Simulation summary

With r2SCAN+rVV10 with HSE06 band edges, we obtain for I-42d MgGeAs2(100) on Fd-3m Si(110), fit 3 a VBO (MgGeAs2 relative to Si) of -0.129 eV and a CBO (MgGeAs2 relative to Si) of 0.268 eV.

Calculations on orthorhombic BaZnF4 (010)/cubic BaSnO3 (110), coincidence cell 2 with r2SCAN+rVV10 with HSE06 band edges yield a VBO (BaZnF4 relative to BaSnO3) of -1.65 eV and a CBO (BaZnF4 relative to BaSnO3) of 2.93 eV.